{"formula": "α-FeSO4", "sg": "Cmcm", "xc": "r2SCAN", "conventional cell volume (Z = 4) [Å³]": 276.5}